Computed values

| Compound | Symmetry | Functional | Unit cell volume (6 atoms) [Å³] |
|---|---|---|---|
| Ti2PdSb3 | P-4m2 | DFT-r2SCAN | 121.8 |